Computed values

MnCoRhGa (F-43m)
functional: r2SCAN
E above hull: 33 meV atom⁻¹
energy of cohesion: 4.50 eV atom⁻¹
electronic density of states at the Fermi level N(E_F): 0.26 per eV per atom
band value of the electronic specific heat coefficient: 2.48 mJ/(mol K²)
D_calc: 9.25 g/cm3

MgRh₄ (I4/m)
functional: r2SCAN
E above hull: 50 meV atom⁻¹
energy of cohesion: 4.86 eV atom⁻¹
electronic density of states at the Fermi level N(E_F): 0.93 per eV per atom
band value of the electronic specific heat coefficient: 11.00 mJ/(mol K²)
D_calc: 10.25 g/cm3

Ti4Ta2C3As3 (C2/c)
functional: r2SCAN
E above hull: 7 meV atom⁻¹
energy of cohesion: 6.46 eV atom⁻¹
electronic density of states at the Fermi level N(E_F): 0.35 per eV per atom
band value of the electronic specific heat coefficient: 9.8 mJ/(mol K²)
D_calc: 8.31 g/cm3
ΔE_f with SOC: -0.949 eV atom⁻¹

NdRh2Si2 (I4/mmm)
functional: r2SCAN
E above hull: 0.0 meV atom⁻¹
electronic density of states at the Fermi level N(E_F): 0.49 per eV per atom
band value of the electronic specific heat coefficient: 5.80 mJ/(mol K²)
D_calc: 7.96 g/cm3